{"formula": "LaYGa2O6", "sg": "Pmc21", "case": "at 600 K", "xc": "r2SCAN meta-GGA", "κ_L [W m⁻¹ K⁻¹]": 2.8, "k_L (no isotope scattering) [W m⁻¹ K⁻¹]": 2.8, "phonon thermal conductivity κ_ph in grains of size 100 nm [W m⁻¹ K⁻¹]": 2.3, "phonon thermal diffusivity [mm²/s]": 0.82, "volumetric heat capacity at constant volume [MJ/(m³ K)]": 3.40, "heat-capacity-weighted anharmonic phonon linewidth as a percentage of frequency": 6.1}
{"formula": "CsGdHgSe3", "sg": "Cmcm, no. 63", "case": "at 300 K", "xc": "r²SCAN+rVV10", "κ_L [W m⁻¹ K⁻¹]": 1.0, "k_L (no isotope scattering) [W m⁻¹ K⁻¹]": 1.0, "phonon thermal conductivity κ_ph in grains of size 100 nm [W m⁻¹ K⁻¹]": 0.81, "phonon thermal diffusivity [mm²/s]": 0.80, "volumetric heat capacity at constant volume [MJ/(m³ K)]": 1.29, "heat-capacity-weighted anharmonic phonon linewidth as a percentage of frequency": 2.8}